Calculated properties

r²SCAN+rVV10 predicts that Pm-3m SrHg(100) on I-42d CuAlTe2(001) has a closest atomic contact across the interface of 3.06 angstrom.

r²SCAN+rVV10 predicts that gold(110) [Fm-3m]/sodium telluride (110) [Fm-3m], lattice match 4 has a closest atomic contact across the interface of 2.80 angstrom and an interface dipole (ID) of 1.67 eV.

r²SCAN+rVV10 predicts that Fm-3m Al(111) on Cmc21 Gd3GaO6(110) has a closest atomic contact across the interface of 1.89 angstrom and an interface dipole (ID) of 2.09 eV.

r²SCAN+rVV10 predicts that Co2Al9(001) [P2_1/c]/InGaAs2(100) [P-4m2] [zincblende (110)] has a closest atomic contact across the interface of 2.26 angstrom and an interface dipole (ID) of -0.33 eV.

r²SCAN+rVV10 predicts that Fm-3m Al(100) on Pm-3m Mg3NF3(100) has a closest atomic contact across the interface of 1.97 angstrom and an interface dipole (ID) of 1.87 eV.

r²SCAN+rVV10 gives bismuth(01-15) [R-3m]/lead titanate (100) [P4mm] a closest atomic contact across the interface of 2.90 angstrom and an interface dipole (ID) of -0.183 eV.

r²SCAN+rVV10 predicts that I4/mmm Pt2Si(112) on P4/nmm CaHBr(001) has a closest atomic contact across the interface of 3.28 angstrom and an interface dipole (ID) of 0.59 eV.

r²SCAN+rVV10 gives silicon(111) [Fd-3m]/SrGd2O4(001) [Pnma] a closest atomic contact across the interface of 1.68 angstrom.

r²SCAN+rVV10 gives tantalum digermanide (10-10) [P6_222]/scandium fluoride (110) [Pm-3m] a closest atomic contact across the interface of 2.09 angstrom and an interface dipole (ID) of -1.98 eV.

r²SCAN+rVV10 predicts that Fdd2 Au2O3(110) on F-43m GaAs(110) has a closest atomic contact across the interface of 1.77 angstrom.

r²SCAN+rVV10 gives Nb4AlC3(0001) [P6_3/mmc]/Y2MoO6(010) [C2/c] a closest atomic contact across the interface of 2.11 angstrom and an interface dipole (ID) of -0.24 eV.

r²SCAN+rVV10 predicts that hafnium(0001) [P6_3/mmc]/Cu2CdGeTe4(103) [I-42m] has a closest atomic contact across the interface of 2.68 angstrom and an interface dipole (ID) of -0.33 eV.

r²SCAN+rVV10 gives TaIr3(100) [Pm-3m]/tin monoxide (001) [P4/nmm] a closest atomic contact across the interface of 2.48 angstrom and an interface dipole (ID) of 1.44 eV.

r²SCAN+rVV10 gives I-4 Ni3P(110) on C2/m BiSe2(100) a closest atomic contact across the interface of 2.32 angstrom.

r²SCAN+rVV10 gives Pd7Se4(100) [P2_12_12]/bismuth dioxide (100) [C2/c] a closest atomic contact across the interface of 2.04 angstrom.

r²SCAN+rVV10 predicts that magnesium(10-10) [P6_3/mmc]/tin telluride (100) [Fm-3m] has a closest atomic contact across the interface of 3.01 angstrom and an interface dipole (ID) of -0.39 eV.

r²SCAN+rVV10 predicts that platinum diselenide (0001) [P-3m1]/niobium phosphide (001) [I4_1md], lattice match 3 has a closest atomic contact across the interface of 2.64 angstrom.

r²SCAN+rVV10 predicts that Pd3S(001) [Cmcm]/cobalt monosilicide (110) [P2_13] has a closest atomic contact across the interface of 2.29 angstrom.

r²SCAN+rVV10 gives YAG(110) [Ia-3d]/AlInAs2(112) [P-4m2] [zincblende (110)] a closest atomic contact across the interface of 1.77 angstrom.

r²SCAN+rVV10 predicts that silica(101) [P4_12_12]/Zn2PN3(100) [Cmc2_1] has a closest atomic contact across the interface of 1.80 angstrom.

r²SCAN+rVV10 gives YGe(010) [Cmcm]/antimony selenide (101) [Pnma] a closest atomic contact across the interface of 2.77 angstrom and an interface dipole (ID) of -2.76 eV.

r²SCAN+rVV10 predicts that tantalum phosphide (103) [I4_1md]/calcium fluoride (111) [Fm-3m] has a closest atomic contact across the interface of 2.07 angstrom and an interface dipole (ID) of 1.35 eV.

r²SCAN+rVV10 gives TiTc(111) [Pm-3m]/arsenic telluride (001) [C2/m] a closest atomic contact across the interface of 2.38 angstrom and an interface dipole (ID) of -0.01 eV.

r²SCAN+rVV10 predicts that TiRu(100) [Pm-3m]/niobium phosphide (001) [I4_1md] has a closest atomic contact across the interface of 2.43 angstrom.